| compound | space group | case | method | electron band mass [m₀] |
|---|---|---|---|---|
| Tl2Bi2SnO6 | P-3, no. 147 | - | r2SCAN+rVV10 | 0.51 |
| LiScC | F-43m, no. 216 | - | DFT (PBEsol) | 0.71 |
| CsAlAs2O7 | P-1 | - | DFT (r2SCAN) | 0.50 |
| CsCl-type SrTe | Pm-3m | - | TPSS | 0.37 |
| ordered ZnBr0.5Cl1.5 | Fmm2, no. 42 | - | r2SCAN+D3(BJ) | 0.36 |
| Bi25FeO40 | P23 | - | r2SCAN+U | 23.00 |
| NaPuCl6 | P-31m | - | r2SCAN+rVV10 | 23.00 |
| CsNaZnS2 | C2/c, no. 15 | uniaxial strain ∥ [100]: -1.5% | DFT (PBEsol) | 0.25 |